Compound; Space group; Functional; Result
Mg₃Cu₂Ag₃; #189; AM05; "unit-cell volume 131.0 Å³; number of atoms in the cell 8"
Pb₂O₃; #14; GGA-PBEsol; unit-cell volume (20 atoms) 308.4 Å³
In2Te; Cmcm; r²SCAN; unit-cell volume (12 atoms) 369.1 Å³
ZrMoO₅; #14; r2SCAN+rVV10; "unit-cell volume 338.2 Å³; number of atoms in the cell 28; volume per atom 12.08 Å³"
YRhIr; Imma; r²SCAN; "unit-cell volume 212.4 Å³; number of atoms in the cell 12"
TaSi₃C₂Ge₂; #156; GFN1-xTB (tight binding); unit-cell volume (Z = 1) 122.6 Å³
NaBiS₂; #6; r²SCAN; "unit-cell volume 191.6 Å³; number of formula units Z 2; volume per atom 23.95 Å³"
Pt5Ag; P4/mmm; GGA-PBEsol; unit-cell volume (Z = 1) 91.57 Å³